DFT results

formula  symmetry  theory  computed band gap [eV]
InAl2PSb2  Imm2, orthorhombic  hybrid DFT (HSE06)  1.6